Calculated properties

DFT-r2SCAN gives chalcopyrite zinc silicon diarsenide a static ε_r of 12.6.